First-principles data

When RbLiRuF6 (#149) is calculated with r²SCAN, the energy separation between the spin-up and spin-down valence-band maxima is 0.76 eV. When LiInTe2 (lithium indium telluride) (#115) is calculated with r2SCAN+rVV10, the average volume per atom is 32 Å³/atom. When SrCo6O11 (#194) is calculated with r2SCAN+U, the Sr RMS displacement per axis at 0 K is 0.040 Å, the Co RMS displacement per axis at 0 K is 0.034 Å and the O RMS displacement per axis at 0 K is 0.050 Å. We ran r²SCAN on Ca2MgIr2In3 (Cm) and found that its bare Drude plasma energy is 3.93 eV, its unscreened plasma energy (minimum over polarisation directions) is 1.85 eV, its lowest plasmon frequency is 12.23 eV, its −ε1/ε2 at 633 nm is 0.27, its solar absorptance at zero transmittance is 41 % and its T_vis of a 10 nm film is 33 %. We ran r2SCAN+rVV10 on Al(HPO4)(H2PO4)·H2O (P21/c) and found that its elastic tensor component C11 is 89.5 GPa, its elastic tensor component C12 is 25.1 GPa, its elastic tensor component C13 is 18.8 GPa, its elastic tensor component C22 is 97.6 GPa, its elastic tensor component C23 is 48.1 GPa and its elastic tensor component C33 is 141 GPa. When EuC2 (europium dicarbide) (#15) is calculated with r²SCAN, the Bader partial charge averaged over Eu sites is 1.64 e and the Bader partial charge averaged over C sites is -0.82 e. We ran r2SCAN with HSE06 band edges on substitutional N on the S site (N_S) in Sr2Zn2O2SeS (#156) (remark: further charges may be stable) and found that its (0/-) level relative to the valence band maximum is 1.02 eV and its (0/-) level's depth below the conduction band minimum is 2.08 eV. When holes in C12H12CdCl2N2O2 (#2) is calculated with HSE06 + spin-orbit coupling, the S (900 K, doping 1e+18 cm⁻³) is 755 μV/K, the S (900 K, doping 1e+19 cm⁻³) is 557 μV/K, the S (900 K, doping 1e+20 cm⁻³) is 358 μV/K and the S (900 K, doping 1e+21 cm⁻³) is 159 μV/K. When WFeRh2 (#139) is calculated with r2SCAN + spin-orbit coupling, the m_orb(Fe) for M ∥ c is 0.082 Bohr magnetons and the μ_orb of Fe (spins ∥ a) is 0.058 Bohr magnetons. When Sn4Ge (#87) is calculated with HSEsol, the average volume per atom is 24 Å³/atom. When SrSbO3 (C2/m) is calculated with LDA, the calculated min. direct gap is 1.824 eV. When CuTlI4 (#82) is calculated with HSE, the calculated Eg is 1.3 eV. When CaCu6Sn6 (#71) is calculated with r²SCAN, the abs. cross section per particle volume (small sphere in water, 400–700 nm) is 11 μm²/μm³ and the abs. cross section per particle volume (small sphere in water, 700–1350 nm) is 2.9 μm²/μm³. When a neutral missing Ge atom (V_Ge) in MnPdGe (#189) (site 1a at 0 0 0, Ge-rich) is calculated with r²SCAN, the unrelaxed defect formation energy is 1.18 eV and the total moment difference (final − initial) is 1.5 Bohr magnetons. We ran HISS on TaNbBi2O10 (#38) and found that its bulk elastic modulus is 79 GPa. When Y4TiCo5 (#123) is calculated with r²SCAN, the bare plasma frequency ωpl is 4.08 eV, the √⟨v_F²⟩ is 4.94 ×10⁵ m/s, the electrical resistivity times electron MFP is 15.3 ×10⁻¹⁶ Ω m², the lowest free-carrier plasma energy is 3.41 eV, the plasma frequency along the direction where it is highest is 4.38 eV and the ρλ along the most favorable axis is 13.4 ×10⁻¹⁶ Ω m². We ran DD-RSH-CAM on LiCl (lithium chloride) (#186) and found that its calculated fundamental gap at the DD-RSH-CAM level is 9.95 eV. When LiCl (Fm-3m) is measured, the band gap is 9.5 eV (approximate, exciton absorption not clearly separated, optical absorption). When a (1 1 1) slab of C12H6Li2O4 (dilithium naphthalenedicarboxylate) (#14) (top layer O (out of HC3O), then 2 H, HC3 (out of HC3O) and H, from the bulk band edges) is calculated with r2SCAN+rVV10, the surface ionization potential (IP) is 6.3 eV. We ran r2SCAN+rVV10 on InAlSb2 (I-42d) (temperature: 300) and found that its lattice thermal conductivity along the c axis at room temperature (BTE, r2SCAN) is 13.74 W/m·K. We ran r²SCAN on Tb2Rh3Sn5 (#36) and found that its Bader partial charge averaged over Tb sites is 1.55 e, its Bader partial charge averaged over Rh sites is -1.17 e and its Bader partial charge averaged over Sn sites is 0.08 e. When the monoclinic Sb2AsS2 (20-1)/loellingite FeAs2 (001) interface is calculated with r2SCAN+rVV10, the W_sep is 1.00 J/m², the shortest interatomic distance across the interface is 2.31 Å and the dipole-induced potential shift at the interface is -0.25 eV. When a bilayer with ZrNCl on top of SbI3 is calculated with r2SCAN+rVV10, the areal binding energy is 10.21 meV Å⁻², the interlayer separation is 3.585 Å and the interface dipole (ID) is -0.022 eV. We ran r²SCAN on Sc4SbS3 (#194) and found that its ρ is 4.26 g/cc, its formation energy ΔEcp relative to the most competing phases is 38 meV per atom, its atomisation energy per atom is 5.28 eV per atom and its total density of states (TDOS) at EF is 0.55 per eV per atom. We ran r²SCAN on Hf3FeRu2 (#123) and found that its density of electronic states at εF is 0.24 per eV per atom. We ran r²SCAN on NaLaCdF6 (#143) and found that its E_above_hull is 12 meV per atom, its atomisation energy per atom is 4.74 eV per atom and its ρ is 5.47 g/cc. When Sc4BiAsTe2 (#10) is calculated with r²SCAN, the elastic tensor component C46 is 16.0 GPa. We ran PET-OMat-S (machine-learned potential) on Fe9Ge (C2/m) and found that its formation energy is 0.0 eV per atom. We ran PBE0, of the electrons alone, at long wavelengths on ilmenite-type magnesium metastannate (#148) and found that its refractive index anisotropy (Δn) is 0.084 and its refraction index is 1.850. When Ca2AlF7 (#62) is calculated with r2SCAN+U, scaled to measurement, the Mn²⁺ luminescence energy from r2SCAN+U is 2.31 eV. We ran r²SCAN on La3Ni2Rh2Ge4 (#71) and found that its nearest-neighbour bond length d(Ni–Ge) is 2.39 Å, its nearest-neighbour bond length d(Rh–Ge) is 2.49 Å, its nearest-neighbour bond length d(La–Ge) is 3.12 Å and its nearest-neighbour bond length d(La–Ni) is 3.21 Å. We ran derived from HSE06, and from the study of self-trapping (r2SCAN, with the carrier's self-interaction removed), with any spin-orbit correction on Ba2Sr3O(O2)4 (#12) and found that its calculated band gap (including any spin-orbit correction) minus the self-trapped hole level depth is 1.96 eV. When BaLaZrN3 (#11) is calculated with r²SCAN, the elastic tensor component C46 is 16.1 GPa.